Simulation summary

At the hybrid DFT (HSE06) level, SrCuMnGe2 (space group I-4m2, No. 119) shows a magnetic moment of 0.83 μ_B/atom.

According to r2SCAN+U+rVV10, FeZrF7 (space group P4/mbm, No. 127) has a magnetic moment of 0.00 μ_B/atom.

According to r2SCAN+rVV10, Y6AuTe2 (space group P-62m, No. 189) has a magnetic moment of 0.08 μ_B/atom.

At the DFT (r2SCAN) level, Cd4Sn4O11 (space group P1, No. 1) shows a magnetic moment of 0.00 μ_B/atom.